Q: What does r²SCAN give for a neutral missing C atom (Va$_\text{C}$) in V$_{2}$CP MAX phase (C-rich)?
A: The unrelaxed formation energy is 1.58 eV and the change of net moment is 0.0 μB.

Q: What does PBEsol give for Ag$_{2}$Al$_{3}$ (P$\bar{3}$m1) (remark: without LO-TO splitting)?
A: The top optical phonon is 295 cm-1.

Task: estimate the r²SCAN+rVV10 result for YBi$_{3}$S$_{6}$ (P2$_{1}$/m).
Answer: elastic constant (C11) 84.8 GPa, elastic constant (C12) 34.8 GPa, elastic constant (C13) 35.1 GPa, elastic constant (C22) 105 GPa, elastic constant (C23) 25.8 GPa and elastic constant (C33) 59.8 GPa

Q: What does r²SCAN give for Sr$_{2}$Rh$_{4}$Sn$_{3}$Sb (P$\bar{4}$m2)?
A: The field gradient Vzz (Sr) is 1.17 ×10²¹ V/m², the field gradient's asymmetry (Sr) is 0.74, the quadrupole coupling size (Sr) is 8.61 MHz, the highest NQR line (Sr) is 1.37 MHz, the field gradient Vzz (Sb) is -14.7 ×10²¹ V/m² and the field gradient's asymmetry (Sb) is 0.00.

Task: estimate the r²SCAN result for AgZnF6 (P-31c).
Answer: mean phonon frequency (Ag) 231 cm-1, mean phonon frequency (Zn) 193 cm-1 and mean phonon frequency (F) 277 cm-1

Task: estimate the r²SCAN with HSE06 band edges result for B incorporated on the Si sublattice (B$_\text{Si}$) in kyanite (Al$_{2}$SiO$_{5}$) (site 2i at 0.21 0.7 0.07, in the growth that favours it most) (remark: further charges may be stable).
Answer: formation energy with Fermi level at valence band top (charge 0) 1.97 eV and formation energy with Fermi level at valence band top (charge -1) 4.35 eV

Q: What does r²SCAN+U give for Fe$_{2}$GeO$_{4}$ (iron orthogermanate) (I4$_{1}$/a) (at 300 K)?
A: The cubic forces at classical thermal displacements percent of harmonic is 18.

Q: What does r²SCAN give for half-Heusler NbCoSb (F$\bar{4}$3m)?
A: The interband ε2 (0.5 eV) is 8.2, the interband ε2 (0.75 eV) is 7.7, the interband ε2 (1 eV) is 6.2, the interband ε2 (1.25 eV) is 6.7, the interband ε2 (1.5 eV) is 6.0 and the interband ε2 (2 eV) is 13.

Q: What does r²SCAN+rVV10 give for SiO$_{2}$(100) (P4$_{1}$2$_{1}$2)/rhombohedral GeTe(11$\bar{2}$0)?
A: The shortest distance across is 1.81 Å.

Q: What does r²SCAN+U give for MgV$_{3}$(SO$_{4}$)$_{6}$ (P1)?
A: The other spins edge below the valence band top is 1.38 eV and the other spins edge above the conduction band bottom is 1.05 eV.

Q: What does r²SCAN+rVV10 give for Sr$_{2}$CePaP$_{4}$ (P2/m)?
A: The volume is 26.4 Å³/atom.

Task: estimate the r²SCAN result for the (12$\bar{3}$2) surface of Cr$_{5}$Ga (P$\bar{3}$m1).
Answer: work function 3.96 eV

Task: estimate the PET-OMat-S (machine-learned potential) result for Ba$_{2}$Sr$_{2}$InGa$_{3}$Al$_{4}$ (I4mm).
Answer: energy of formation -0.37 eV/atom

Task: estimate the r²SCAN+rVV10 result for RbIn3S5 (P2/m).
Answer: hydrostatic bulk modulus 42.4 GPa

Task: estimate the r²SCAN result for Cs2Ce(PO4)2 (P-3m1).
Answer: nearest neighbours (P–O) 1.51 Å, nearest neighbours (Ce–O) 2.24 Å and nearest neighbours (Cs–O) 2.96 Å

Task: estimate the r²SCAN with spin–orbit coupling result for FeNiSi (Pnma).
Answer: orbital moments (spins along b, Ni) 0.004 μB and orbital moments (spins along c, Ni) 0.006 μB

Task: estimate the r²SCAN+rVV10 result for KLiICl (P3m1).
Answer: distance to the next valence band 0.00 eV

Q: What does HSE06 give for NaGeBiTe$_{3}$ (P3m1) (+2% uniaxial strain along [0001])?
A: The theoretical band gap is 1.44 eV.

Q: What does r²SCAN give for electrons trapped by the film itself in amorphous O$_{0.6}$Y$_{0.4}$ (mean over sites) (remark: the same calculation in HSE06 failed its lab check; a learned potential made the glass)?
A: The transition level above valence band (0/-1) is 3.91 eV, the transition level above valence band (-1/-2) is 4.14 eV and the transition level above valence band (0/-2) is 4.03 eV.

Task: estimate the HSE06 with spin–orbit coupling result for electrons in Ag2ScInO4 (P-3m1).
Answer: highest power factor over relaxation time (300 K) 2.6 ×10¹⁰ W/(m K² s), highest power factor over relaxation time (600 K) 6.9 ×10¹⁰ W/(m K² s) and highest power factor over relaxation time (900 K) 11 ×10¹⁰ W/(m K² s)

Task: estimate the r²SCAN result for Ti$_{5}$AgSb$_{3}$ (P6$_{3}$/mcm).
Answer: states at the Fermi level 0.58 per eV per atom

Task: estimate the r²SCAN+U+rVV10 result for Cu$_{5}$RuBr$_{12}$ (C2/m).
Answer: energy of formation -0.44 eV/atom

Task: estimate the r²SCAN+rVV10 result for PdTi$_{2}$S$_{6}$ (P$\bar{1}$) (at 600 K).
Answer: median free path (heat carriers) 13 nm, median speed (heat carriers) 2.8 km/s and median lifetime (heat carriers) 4.2 ps

Q: What does r²SCAN give for the (01$\bar{1}$1) surface of hexagonal germanium dioxide (O termination above GeO)?
A: The outer atoms move out from slab middle (O) is -0.11 Å.

Q: What does HSE06 give for Sr$_{2}$SnO$_{2}$SeS (Cm) (+0.5% biaxial strain in the (100) plane)?
A: The theoretical smallest direct gap is 3.078 eV.

Task: estimate the SCAN+rVV10 result for Re incorporated on the Hg sublattice (Re$_\text{Hg}$) in zinc-blende mercury selenide (1 in 16) (remark: doubtful: the moment doesn't fit the electron count, so bands are partly filled on this k-mesh).
Answer: net spin moment of the cell 0.745 μB and largest spin moment on one atom 0.222 μB

When SiC (21R, R3m) is measured, the defect level below the conduction band is 0.04 eV (single crystal, for N, donor, thermal ionization energy at nitrogen concentration about 3e18 cm-3).
Task: estimate the r²SCAN with HSE06 band edges result for N on C's site in 21R-SiC (R3m) (site 3a at 0 0 0.13).
Answer: transition level above valence band (+1/0) 2.67 eV and transition level below conduction band (+1/0) 0.07 eV

Task: estimate the PBEsol result for YCoGa (Pnma).
Answer: energy of formation -0.53 eV/atom

Task: estimate the r²SCAN result for La$_{6}$RhSn$_{2}$ (P$\bar{6}$2m).
Answer: theoretical band gap with spin-orbit coupling 0.00 eV

Task: estimate the r²SCAN result for Pd$_{15}$PtCu$_{4}$ (P4/mmm).
Answer: electrons per atom (filled shells, Pd 4d) 9.3, band centre from the Fermi level (filled shells, Pd 4d) -2.66 eV, electrons per atom (filled shells, Pt 5d) 9.0, band centre from the Fermi level (filled shells, Pt 5d) -2.95 eV, electrons per atom (filled shells, Cu 3d) 9.8 and band centre from the Fermi level (filled shells, Cu 3d) -2.02 eV

Task: estimate the r²SCAN with HSE06 band edges result for As incorporated on the Se sublattice (As$_\text{Se}$) in Cu$_{3}$VSe$_{4}$ (copper vanadium selenide) (P$\bar{4}$3m) (in the growth that favours it most) (remark: further charges may be stable).
Answer: formation energy with Fermi level at valence band top (charge 0) 1.17 eV and formation energy with Fermi level at valence band top (charge -1) 1.49 eV

Task: estimate the HSE06 result for Ba2Pb (Pnma).
Answer: theoretical band gap 0.36 eV